DFT results

ZrHf2S3Se3 in P3m1, #156, at 2 GPa | HSE06+D3(BJ) | theoretical lowest direct bandgap 1.587 eV